Compound & Space group & Method & Result \\
\hline
tetragonal Pb$_5$S$_4$Se & I4/mmm, No. 139 & LDA & unit cell volume 511.8 Å³; number of atoms in the cell 20 \\
cubic Mo$_3$Cu & Pm$\bar{3}$n, No. 223 & GAM & unit cell volume (8 atoms) 118.9 Å³ \\
Ta3Nb2VN6 & P31m & PBE & unit cell volume (12 atoms) 135.3 Å³ \\
rutile cobalt fluoride & - & SevenNet-l3i5 (machine-learned potential) & unit cell volume (6 atoms) 72.90 Å³ \\
triclinic CaV$_3$O$_8$ & P$\bar{1}$, No. 2 & r2SCAN+U & unit cell volume (48 atoms) 602.4 Å³ \\
La3Ni3SiP2 & Cmcm & PBE & unit cell volume 711.0 Å³; number of atoms in the cell 36 \\
tetragonal In$_2$PAs & P$\bar{4}$m2, No. 115 & r2SCAN & unit cell volume 108.3 Å³; number of formula units Z 1 \\
SrTl2P2 & C2/m & r2SCAN & unit cell volume (Z = 2) 279.3 Å³; volume per atom 27.93 Å³ \\
monoclinic IrAgCu$_2$ & P2/m, No. 10 & PET-OMat-S (machine-learned potential) & unit cell volume 56.36 Å³; number of atoms in the cell 4 \\
orthorhombic ZrTi$_2$Cu & Cmcm, No. 63 & r2SCAN & unit cell volume (Z = 4) 278.9 Å³; volume per atom 17.43 Å³ \\
K2NiF4-type Rb$_2$MgF$_4$ & - & r2SCAN & unit cell volume (Z = 2) 226.4 Å³; volume per atom 16.17 Å³ \\
Sc2PdCu & Fm-3m & r2SCAN+rVV10 & unit cell volume 276.5 Å³; number of atoms in the cell 16 \\
trigonal Ga$_4$TeSe$_2$S & P3m1, No. 156 & PBE+D3(BJ) & unit cell volume 200.1 Å³; number of atoms in the cell 8 \\
rhombohedral Y$_4$Ag$_2$InGa & R$\bar{3}$m, No. 166 & r2SCAN & unit cell volume (hexagonal axes) 585.3 Å³; number of formula units Z 3; volume per atom 24.39 Å³ \\
rhombohedral TiNb$_5$B$_3$ & R3, No. 146 & PBEsol & unit cell volume (hexagonal axes) 384.0 Å³; number of formula units Z 3; volume per atom 14.22 Å³ \\
monoclinic VO$_2$(ClO$_2$) & P2$_1$, No. 4 & r2SCAN+rVV10 & unit cell volume (Z = 2) 160.1 Å³ \\
orthorhombic Cs$_2$AgICl$_4$ & Imma, No. 74 & r2SCAN+rVV10 & unit cell volume 1178 Å³; number of formula units Z 4 \\
rhombohedral CaHfO$_2$F$_2$ & R3m, No. 160 & SevenNet-0 (machine-learned potential) & unit cell volume (hexagonal axes) 224.5 Å³; number of formula units Z 3; volume per atom 12.47 Å³ \\
monoclinic AlB$_3$P$_3$As & Pm, No. 6 & PBEsol & unit cell volume (8 atoms) 113.3 Å³ \\
antifluorite dicalcium germanide & - & LDA & unit cell volume 344.6 Å³; number of formula units Z 4; volume per atom 28.71 Å³ \\
GeSi8C & Cm & SevenNet-0 (machine-learned potential) & unit cell volume 370.8 Å³; number of formula units Z 2; volume per atom 18.54 Å³ \\
rhombohedral Mg$_2$TiGeO$_6$ & R3, No. 146 & PET-OMAD-S (machine-learned potential) & unit cell volume (hexagonal axes, Z = 3) 300.0 Å³; volume per atom 10.00 Å³ \\
Zr3N4 & Pnma & MACE-MPA-0 (machine-learned potential) & unit cell volume 355.0 Å³; number of atoms in the cell 28 \\
trigonal Cd$_5$HgS$_6$ & P3m1, No. 156 & PBEsol & unit cell volume 297.8 Å³; number of formula units Z 1 \\